Simulation summary

We ran r²SCAN on Fe5Co2Ni5 (C2/m) (+3.38% shear strain between [010] and [001]) and found that its density of states within about 0.4 eV of the Fermi level is 0.648 states/eV per atom, its spin polarisation near the Fermi level is -59.47 %, its largest spin moment on one atom is 3.043 μB, its energy relative to the unstrained cell is 4.812 meV/atom and its shear stress is 4.030 GPa.

We ran r2SCAN+U on Ba2FeO6Zn (Fm-3m) and found that its reflectance (450 nm) is 21 %, its reflectance (550 nm) is 26 %, its reflectance (633 nm) is 30 % and its reflectance (650 nm) is 33 %.

We ran r2SCAN+rVV10 on a-Hf19.7Ti10.3Si3.3O66.7 (remark: a learned potential made the glass; this method failed its lab check; its conductivities tend to be low) and found that its Allen-Feldman thermal conductivity at 300 K is 0.818 W/(m K) and its thermal diffusivity at 300 K is 0.329 mm²/s.

We ran r2SCAN + SOC on FeGaMg (P4/nmm) and found that its spin magnetisation is 0.53 T.

When Ge2HoLiTe4 (Pbam) is calculated with r2SCAN+rVV10, the density is 6.13 g/cm³ and the energy above competing phases is 25 meV/atom.

We ran r2SCAN+SOC on C5Si3 (Cm) and found that its volume is 9.2 Å³ per atom.

We ran PBEsol+DMFT at 600 K with a fixed double counting, paramagnetic on FeMn2V3 (Cmmm) and found that its paramagnet's gap by DMFT is 0.0 eV, its mass enhancement by DMFT is 1.80, its electronic heat capacity coefficient γ by DMFT, per formula unit is 29.8 mJ/(mol K²), its largest instantaneous local moment along one axis by DMFT is 2.01 μB and its paramagnet's largest lasting local moment along one axis by DMFT is 0.88 μB.

When monoclinic FOSc is calculated with r²SCAN, the electrons per atom (filled shells, Sc 3d) is 1.1, the band centre from the valence band top (filled shells, Sc 3d) is -2.67 eV, the electrons per atom (filled shells, O 2p) is 5.0, the band centre from the valence band top (filled shells, O 2p) is -1.64 eV, the electrons per atom (filled shells, F 2p) is 5.6 and the band centre from the valence band top (filled shells, F 2p) is -3.74 eV.

When the Ba2In5P5 (1 0 0) surface (Pnma) (terminated by Ba over Ba and P) is calculated with r2SCAN+rVV10, the empty surface states below conduction bottom is 0.10 eV and the tensile surface stress averaged over directions is 0.0 N/m.

We ran HSE on AgGeInS4 (I-4) and found that its theoretical band gap is 2.63 eV.

We ran r²SCAN on Mn3AsN (I4/mcm) and found that its resistivity times mean free path along worst axis is 107 ×10⁻¹⁶ Ω m².

When the LaO8P2Sc (0001) surface (P-3m1) (terminated by half a layer of LaO2 over P) is calculated with r²SCAN, the surface energy is 1.00 J/m².

We ran r2SCAN+rVV10 on the tetragonal AlInAs2(112) [zincblende (110)]/cubic germanium(110) heterojunction, lattice match 2 (remark: not checked against measurements) and found that its valence offset (film less substrate) is -0.66 eV and its conduction offset (film less substrate) is 0.10 eV.

When AgO3V (R-3) is calculated with r²SCAN, the energy above hull is 24 meV/atom, the cohesive energy is 5.04 eV/atom and the density is 5.79 g/cm³. Experiment gives AgO3V (orthorhombic) a density of 5200 kg/m³, or 5.2 g/cm³.

We ran Boltzmann equation in r2SCAN on Mg2O3Zn (P-3m1) and found that its share of the lattice thermal conductivity that is tunnelling between modes at 300 K by the Boltzmann equation in r2SCAN is 3.96 %, its ratio of the best direction's lattice thermal conductivity to the worst's at 300 K by the Boltzmann equation in r2SCAN is 1.59, its lattice thermal conductivity in its worst direction at 300 K by the Boltzmann equation in r2SCAN is 9.01 W/(m K), its mean width of the phonons, as a share of their frequency, at 300 K by the Boltzmann equation in r2SCAN is 1.92 % and its mean lattice thermal conductivity at 300 K by the Boltzmann equation in r2SCAN is 12.54 W/(m K).

When C18H10Cl2N4O4 (P-1) is calculated with r2SCAN+rVV10, the electrons per atom (filled shells, C 2p) is 2.6, the band centre from the valence band top (filled shells, C 2p) is -5.52 eV, the electrons per atom (filled shells, H 1s) is 0.7, the band centre from the valence band top (filled shells, H 1s) is -6.08 eV, the electrons per atom (filled shells, O 2p) is 4.2 and the band centre from the valence band top (filled shells, O 2p) is -5.26 eV.

We ran r2SCAN+rVV10 on Fm-3m Ca(111) on P63/mcm Hf5Si3(0001) and found that its work of separation is 1.99 J/m², its shortest distance across is 3.08 Å and its contact potential is -0.0692 eV.

When C4H14N16O2 (P-1) is calculated with r2SCAN+rVV10, the electrons per atom (filled shells, N 2p) is 3.5 and the band centre from the valence band top (filled shells, N 2p) is -5.36 eV.

We ran HSE on C6H15Cl3N3Sc (P21/m) and found that its theoretical least direct gap is 6.08 eV and its theoretical band gap with spin-orbit coupling is 6.01 eV.

We ran HSE06+D3 on GaNaTe2 (I-42d) and found that its formation energy is -0.66 eV per atom.

When CoHf8Pd3 (P4/mmm) is calculated with MACE-MPA-0 (machine-learned potential), the lowest optical phonon at the zone centre (negative if imaginary) is 31.21 cm⁻¹.

We ran GGA-PBEsol on Ni5PdPtRu (P4/mmm) and found that its density of states within about 0.2 eV of the Fermi level is 1.577 states/eV per atom.

When Cu2GaAlSe4 (I-4) (at 300 K) is calculated with r²SCAN, the frequency below which heat is carried in 100 nm grains (50%) is 47 cm-1 and the frequency below which heat is carried in 100 nm grains (90%) is 97 cm-1.

We ran r2SCAN+rVV10 on C7H13ClOPdS (P-1) and found that its bulk modulus is 14 GPa.